Crystal & Space group & System & Method & Remark & Result \\
\hline
pyrite-type RhS2 & - & - & DFT-r2SCAN & - & N(E_F) 0.55 per eV per atom \\
Rh2Ir9Pt & P4/mmm & - & DFT-r2SCAN & - & formation enthalpy 0.02 eV per atom \\
Ta3MoNi2B4 & Pmm2 & - & DFT-r2SCAN & - & ρ 12.30 g cm⁻³; decomposition energy (negative if stable) 15 meV atom⁻¹; energy of cohesion 7.05 eV per atom; total density of states (TDOS) at E_F 0.40 per eV per atom \\
Cu3VTe3S & R3m & Mg on Cu's site & r2SCAN with HSE06 band edges & further charges may be stable & unpaired electron count at charge +1 0.00; unpaired electron count at charge 0 1 \\
Na2AuF6 & P21/c & - & DFT-r2SCAN & - & calculated smallest valence-to-conduction band separation at the same k-point 1.40 eV; calculated band gap in the presence of spin-orbit coupling 1.14 eV \\
CuV5O12 & C2 & - & PBEsol+U & - & highest polar LO phonon frequency 927 cm^-1 \\
Ca3Cu2Zn2P4 & P-3m1 & -4.5% strain along [0001], no Poisson relaxation & r2SCAN+rVV10 & - & calculated energy gap 0.25 eV \\
MnIrZn2 & I4/mmm & - & DFT-r2SCAN & - & R(450 nm) 57 %; R(550 nm) 51 %; R(633 nm) 48 %; R(650 nm) 48 % \\
FeCu8 & I4/mmm & (001) surface, 7.1 Å film & DFT-r2SCAN & not the ground state & D(E) averaged from about 0.2 eV below to about 0.2 eV above E_F 0.456 states/eV per atom; spin polarization near the Fermi level -24.04 %; largest on-site spin moment 3.310 μB \\
PuPdIn & P63/mmc & - & DFT-r2SCAN & - & Pu 6d contribution to N(E_F) in states per eV per Pu atom 0.48; Pu 5f contribution to N(E_F) in states per eV per Pu atom 1.21; Pd 4d contribution to N(E_F) in states per eV per Pd atom 0.23; In 5s contribution to N(E_F) in states per eV per In atom 0.033; In 5p contribution to N(E_F) in states per eV per In atom 0.43 \\
RbPbAsO4 & P21/m & - & r2SCAN+rVV10 & - & shear elastic modulus 10 GPa; elastic modulus (E) 25 GPa \\
Mg7Si2Sb2 & Cmm2 & - & DFT-r2SCAN & - & compression modulus 46 GPa \\